{"formula": "LaYRu2Ga2", "sg": "P-3m1", "xc": "r2SCAN meta-GGA", "shortest Ru–Ga bond length [Å]": 2.48, "shortest Y–Ga bond length [Å]": 3.05, "shortest La–Ru bond length [Å]": 3.24}
{"formula": "orthorhombic CdZnSe₂", "sg": "Pmn2₁", "case": "Li at the Zn position", "xc": "HSE06 hybrid DFT", "acceptor ionization energy (0/−1) [eV]": 0.07, "E_CBM - E(0/−1) [eV]": 1.78}
{"formula": "Ni7Sn2GeAs2", "sg": "I4/mmm", "xc": "r2SCAN meta-GGA", "interband imaginary permittivity ε″ at 3 eV": 11, "interband imaginary permittivity ε″ at 5 eV": 7.0}
{"formula": "perovskite YTiO3", "sg": "Pnma", "xc": "r²SCAN+U", "mass density [g/cc]": 5.28, "formation energy ΔEcp relative to the most competing phases [meV atom⁻¹]": -42}